First-principles data

Task: estimate the r²SCAN result for Ga3PtSn2Y3 [P-62m].
Answer: unscreened plasma energy of free electrons 3.68 eV, least unscreened plasma energy over polarisations 3.53 eV, lowest plasmon 14.17 eV, sunlight absorbed by an opaque piece 46 %, daylight through a 10 nm film 17 % and width of hyperbolic range 0.00 eV

Task: estimate the r2SCAN+rVV10 result for C14H13IN2PdS [P-1].
Answer: hole mass (at 12° from [1−1−1]) 3.3 m_e, hole mass (at 14° from [01−1]) 13 m_e and hole mass (at 25° from [110]) 26 m_e

Q: What does HSE06 give for AlAs2Ga4Sb3 [Imm2]?
A: The theoretical band gap is 0.82 eV.

Q: What does r²SCAN give for As2BaCa2 [P-3m1]?
A: The density is 3.694 g/cm³, the mean distance to the nearest neighbour is 3.052 Å, the lattice constant a is 4.881 Å, the lattice constant c is 8.003 Å and the mean distance from the As site to its 4 nearest neighbours is 2.970 Å.

Task: estimate the r²SCAN result for Ru2Sc3Zn [P4/mmm].
Answer: plasma energy 5.8 eV, root mean square Fermi speed 0.59 ×10⁶ m/s, coupling weighted logarithmic mean phonon energy 16 meV, coupling weighted root mean square phonon energy 20 meV, lambda times mean square phonon energy 140 meV² and phonon energy below which half of lambda lies 16 meV

Task: estimate the r2SCAN+rVV10 result for a film of InGaSb2(001) (P-4m2) [zincblende (100)] on NaF(100) (Fm-3m).
Answer: work of separation 0.295 J/m², shortest distance across 2.08 Å and interface dipole 2.09 eV

Q: What does r²SCAN give for Fe9YZr2 [R-3m]?
A: The bulk modulus is 139 GPa.

Task: estimate the r2SCAN+rVV10 result for Bi2Ga2Sc5 [Cmce].
Answer: density 6.35 g/cm³, energy above competing phases -39 meV/atom, cohesive energy 4.37 eV/atom and states at Fermi level 0.36 per eV per atom

Task: estimate the r²SCAN result for a La-on-Ca substitution in As2CaNi2Y [P-3m1] (1 in 4).
Answer: lattice constant a 4.035 Å, lattice constant c 8.021 Å, mean distance from the doped site to its 12 nearest neighbours 3.139 Å and change in volume per atom 0.819 %

Q: What does r2SCAN+rVV10 give for C22H30CuN4O14S2 [P-1]?
A: The formation energy is -0.47 eV/atom.

Q: What does r²SCAN give for FeSe2 [Pa-3]?
A: The bulk over shear modulus is 1.15, the longitudinal sound speed is 6.02 km/s, the transverse sound speed is 3.83 km/s, the mean sound speed is 4.21 km/s, the Debye temperature is 497 K and the minimum lattice thermal conductivity is 1.2 W/(m K).
In the lab, FeSe2 (Pnnm) shows a Debye temperature of 366 K (calorimetric, near 0 K, from T^3 law).

Q: What does r²SCAN give for Co2HfSi [Cmcm]?
A: The largest spin moment within a sphere is 1.24 μB and the best other order less best altermagnet is -70 meV per magnetic atom.

Task: estimate the r²SCAN result for AgCu7 [I4/mmm].
Answer: resistivity times mean free path along worst axis 7.41 ×10⁻¹⁶ Ω m²

Q: What does r²SCAN give for MgO6Pt3 [Cmmm]?
A: The electronic permittivity is 10.3, the ionic permittivity is 4.03, the refractive index is 3.21, the birefringence is 0.781, the reflectance below the gap is 0.276 and the electronic polarisability is 20.2 Å³ per formula unit.

Task: estimate the r²SCAN result for GaInO3 II.
Answer: theoretical band gap 2.17 eV
In the lab, GaInO3 (β-Ga2O3 type, C2/m) shows a band gap of 3.3 eV (approximate).

Task: estimate the r2SCAN shifted to the HSE06 gap + SOC result for Ca3PbBr6Cl2 [C2/m].
Answer: refractive index at 589 nm (at 22° from c) 1.92, refractive index at 589 nm (at 18° from a) 1.97 and refractive index at 589 nm (along b) 1.97